Simulation summary

tetragonal HfO2 (100) with a TaO2 (100) overlayer was studied in r2SCAN+rVV10 (remark: this method failed a lab check: work of separation), where its work of separation W_sep equals 1.52 J m-2.

hexagonal Si3N4 (10-10) with a GdScO3 (001) overlayer was studied in r2SCAN+rVV10, where its work of separation W_sep equals 2.18 J m-2, its shortest interfacial contact distance equals 1.68 Å and its interfacial dipole shift equals -2.80 eV.

Zr (10-10) with a NbAs (101) overlayer was studied in r2SCAN+rVV10, where its work of separation W_sep equals 3.70 J m-2, its shortest interfacial contact distance equals 2.58 Å and its work function difference (NbAs minus Zr) equals 0.66 eV.

PaAs2 (001) with a Ru5Si3 (010) overlayer was studied in r2SCAN+rVV10, where its work of separation W_sep equals 2.75 J m-2, its shortest interfacial contact distance equals 2.47 Å and its work function difference (Ru5Si3 minus PaAs2) equals 0.01 eV.

Within r2SCAN+rVV10, I4/m Ba2CaWO6(101) on Fm-3m HfO2(111) is found to have a work of separation W_sep of 1.14 J m-2, a shortest interfacial contact distance of 1.92 Å and an interfacial dipole shift of -2.12 eV.

Al(001) on CoSi(110) (FeSi structure) was studied in r2SCAN+rVV10 (remark: this method failed its lab check), where its work of separation W_sep equals 2.59 J m-2, its work of adhesion (lesser of the work of separation and twice the metal surface energy) equals 2.39 J m-2 and its wetting angle θ equals 0 °.

Within r2SCAN+rVV10, Cmcm YSi(010) on Pm-3m HfIr3(110) is found to have a work of separation W_sep of 4.63 J m-2, a shortest interfacial contact distance of 2.41 Å and a work function difference (YSi minus HfIr3) of -2.29 eV.

PbTi3O7 (001) with an Ag3AsS4 (010) overlayer was studied in r2SCAN+rVV10, where its work of separation W_sep equals 0.646 J m-2, its shortest interfacial contact distance equals 2.37 Å and its interfacial dipole shift equals -0.232 eV.

Ag2O (110) with a cubic LaAlO3 (110) overlayer was studied in r2SCAN+rVV10, where its work of separation W_sep equals 1.26 J m-2, its shortest interfacial contact distance equals 2.20 Å and its interfacial dipole shift equals 0.317 eV.

Within r2SCAN+rVV10, Ca4As2O (101) with a SiC (110) (F-43m) overlayer, coincidence cell 3 is found to have a work of separation W_sep of 1.43 J m-2, a shortest interfacial contact distance of 2.40 Å and an interfacial dipole shift of 2.08 eV.

Within r2SCAN+rVV10, AlAs (110) with a NaBiO3 (0001) overlayer is found to have a work of separation W_sep of 1.47 J m-2, a shortest interfacial contact distance of 1.71 Å and an interfacial dipole shift of -0.69 eV.

Fe3Al2Si4 (021) with a SrAg5 (10-10) overlayer, coincidence cell 3 was studied in r2SCAN+rVV10, where its work of separation W_sep equals 2.00 J m-2, its shortest interfacial contact distance equals 2.45 Å and its work function difference (SrAg5 minus Fe3Al2Si4) equals -0.147 eV.

Within r2SCAN+rVV10, Ag2MoO4 (111) with a Zr (0001) overlayer (remark: this method failed a lab check: work of separation) is found to have a work of separation W_sep of 4.97 J m-2.

CaZnF4 (112) with a PtCoO2 (0001) overlayer was studied in r2SCAN+rVV10 (remark: this method failed a lab check: work of separation), where its work of separation W_sep equals 1.88 J m-2.

Within r2SCAN+rVV10, R-3m Bi2Te3(0001) on F-43m ZnTe(111)B is found to have a work of separation W_sep of 0.320 J m-2 and a shortest interfacial contact distance of 2.72 Å.

Within r2SCAN+rVV10, Ag (001) deposited on antifluorite-type Li2O (110) (remark: this method failed a lab check: a work of adhesion's change between two substrates) is found to have a work of separation W_sep of 0.770 J m-2, a work of adhesion (lesser of the work of separation and twice the metal surface energy) of 0.772 J m-2 and a wetting angle θ of 114 °.

Within r2SCAN+rVV10, ZnTe (110) with a PbBrF (001) overlayer is found to have a work of separation W_sep of 0.247 J m-2, a shortest interfacial contact distance of 2.83 Å and an interfacial dipole shift of 0.100 eV.

Within r2SCAN+rVV10, BiO2 (11-1) with a Sr3SiO5 (101) overlayer is found to have a work of separation W_sep of 1.35 J m-2, a shortest interfacial contact distance of 2.19 Å and an interfacial dipole shift of -0.152 eV.

P21/m ZrS3(001) on P-1 CaGe2O5(10-1) was studied in r2SCAN+rVV10, where its work of separation W_sep equals 0.35 J m-2, its shortest interfacial contact distance equals 2.86 Å and its interfacial dipole shift equals 0.01 eV.

Hf (0001) deposited on ZrO2 (110) (polar orthorhombic hafnia type) was studied in r2SCAN+rVV10 (remark: this method failed its lab check), where its work of separation W_sep equals 2.42 J m-2, its work of adhesion (lesser of the work of separation and twice the metal surface energy) equals 2.42 J m-2 and its wetting angle θ equals 83 °.

TiO2 (100) (P42/mnm) with a GdNbO4 (010) overlayer was studied in r2SCAN+rVV10, where its work of separation W_sep equals 0.68 J m-2, its shortest interfacial contact distance equals 1.92 Å and its interfacial dipole shift equals -0.53 eV.

Within r2SCAN+rVV10, SrHg (100) with a CoGa3 (001) overlayer is found to have a work of separation W_sep of 2.05 J m-2, a shortest interfacial contact distance of 3.03 Å and a work function difference (CoGa3 minus SrHg) of 1.17 eV.

Within r2SCAN+rVV10, Nb3Al2C (110) with an Ir (111) overlayer is found to have a work of separation W_sep of 4.94 J m-2, a shortest interfacial contact distance of 2.39 Å and a work function difference (Ir minus Nb3Al2C) of 1.61 eV.

Ar (111) with a MoSe2 (0001) overlayer was studied in r2SCAN+rVV10, where its work of separation W_sep equals 0.146 J m-2, its shortest interfacial contact distance equals 3.83 Å and its interfacial dipole shift equals 0.0746 eV.